With r2SCAN, we obtain for B3 AlP (remark: signs depend on the cell's orientation) a piezoelectric strain coefficient (d14) of 0.0 pC/N.